DFT results

According to phonons at Γ and the response to a field (r2SCAN), Ag3NaNiO6Pd (R3c, #161) (temperature: 600, bands: hse06, carriers: electrons, doping: 19) has a static permittivity, as AMSET was given it of 14.4 and a polar phonon's effective energy of 39 meV. According to phonons at Γ and the response to a field (r2SCAN+rVV10), BiSe3Si (R-3, #148) (temperature: 600, bands: hse06, carriers: electrons, doping: 19) has a static permittivity, as AMSET was given it of 21.6 and a polar phonon's effective energy of 20 meV. At the phonons at Γ and the response to a field (r2SCAN) level, Tl2CuCdScTe4 (P3m1) (temperature: 600, bands: hse06, carriers: holes, doping: 19) shows a static permittivity, as AMSET was given it of 22.5 and a polar phonon's effective energy of 14 meV. At the phonons at Γ and the response to a field (r2SCAN+rVV10) level, CuGaSe3Zn (Cm, #8) (temperature: 600, bands: hse06, carriers: electrons, doping: 19) shows a static permittivity, as AMSET was given it of 11.0 and a polar phonon's effective energy of 30 meV. At the phonons at Γ and the response to a field (r2SCAN) level, LuN3Zn3 (P6_3/mmc, #194) shows a static permittivity, as AMSET was given it of 22.7 and a polar phonon's effective energy of 63 meV. According to phonons at Γ and the response to a field (r2SCAN), β-N2SZr2 has a static permittivity, as AMSET was given it of 21.7 and a polar phonon's effective energy of 66 meV. According to phonons at Γ and the response to a field (r2SCAN), AgNaSb2 (Pna2_1, #33) (temperature: 900, bands: hse06, carriers: electrons, doping: 19) has a static permittivity, as AMSET was given it of 17.1 and a polar phonon's effective energy of 13 meV. According to phonons at Γ and the response to a field (r2SCAN+D4), BiScTe3 (C2/c, #15) (temperature: 600, bands: hse06, carriers: holes, doping: 19) has a static permittivity, as AMSET was given it of 45.0 and a polar phonon's effective energy of 15 meV.